| Formula | Symmetry | System | Method | Result |
|---|---|---|---|---|
| PrRh2Si2 | I4/mmm | - | r2SCAN meta-GGA | wavelength (dip in reflectance) 480 nm; reflectance (dip in reflectance) 38 % |
| Y2Ag2SeS3 | Cm | - | r2SCAN meta-GGA | gap slope with pressure -8.9 meV/GPa; theoretical gap slope with log volume 0.60 eV; theoretical least direct gap slope with log volume 0.60 eV; hydrostatic bulk modulus 67.7 GPa |
| SrB2PtO6 | R-3 | - | DFT (PBEsol) | bulk modulus 126 GPa |
| Li2SiO3 | Cmc21 | - | r2SCAN meta-GGA | nearest neighbours (Si–O) 1.59 Å; nearest neighbours (Li–O) 1.92 Å |
| Tl4CdPu3O12 | Im-3m | - | r²SCAN+U | sizes of spin moments (with spin-orbit coupling, Pu) 1.83 μB; net spin moment (with spin-orbit coupling) 5.64 μB per formula unit |
| Ru2OBr2Cl4 | C2/m | - | r²SCAN+rVV10 | formation energy -0.7 eV per atom |
| lizardite-2H1 (Mg3Si2O5(OH)4) | - | - | r²SCAN+rVV10 | mean Bader basin volume (Mg) 4.5 Å³; mean Bader basin volume (H) 2.7 Å³; mean Bader basin volume (Si) 2.8 Å³; mean Bader basin volume (O) 16.0 Å³ |
| Ca2Ga2O5 | Ima2 | - | r2SCAN meta-GGA | bulk modulus 145 GPa |
| MgHgCd2S4 | Pmn21 | - | HSE06 hybrid DFT | theoretical least direct gap 2.31 eV |
| Ba2Zn3Si4 | C2/m | - | r2SCAN meta-GGA | mean Bader charge (Ba) 1.20 e; mean Bader charge (Zn) 0.11 e; mean Bader charge (Si) -0.68 e |
| SrGeBr6 | R-3m | - | SCAN | hole mass (harmonic mean over directions) 2.340 m_e |
| BaMo0.65W0.35O4 | I41/a | random mixed crystal | r2SCAN meta-GGA | formation energy -2.8 eV per atom |